Calculated properties

Rb4BeAsP [R3m] was studied in rSCAN, where its conventional cell volume (hexagonal axes) equals 787.5 Å³ and its number of atoms in the cell equals 21.
Within MACE-MPA-0 (machine-learned potential), Rb3TlGa4Se4Te4 [C222] is found to have a cell volume of 1052 Å³ and a number of atoms in the cell of 32.